Calculated properties

| formula | space group | system | method | calculated band gap Eg [eV] |
|---|---|---|---|---|
| (SF3)(BF4) | #198 | - | hybrid DFT (HSE06) | 7.47 |
| GeSiO4 | #17 | same cell size and shape as SnSiO4 | DFT (PBEsol) | 3.72 |
| Y4Si3 | #220 | at a pressure of 1.5 GPa | hybrid DFT (HSE06) | 0.00 |
| PdCuAsO | P4/nmm | - | hybrid DFT (HSE06) | 0.00 |